Simulation summary

| Crystal | Space group | Method | Remark | PZC (RPBE) [V] | Areal double-layer capacitance C<sub>dl</sub> from DFT-RPBE [μF/cm²] |
|---|---|---|---|---|---|
| trigonal Ni<sub>8</sub>O<sub>7</sub> | P-3m1, #164 | RPBE | on (0001) | 0.42 | 21.2 |